r2SCAN+rVV10 predicts that CrNbSe4 (space group P-6m2) has a ΔE_hull of 112 meV/atom, a cohesive energy per atom of 4.31 eV/atom, a Fermi-level density of states of 0.29 per eV per atom, an unenhanced Sommerfeld coefficient γ of 4.14 mJ/(mol K²) and a D_calc of 5.91 g/cm³.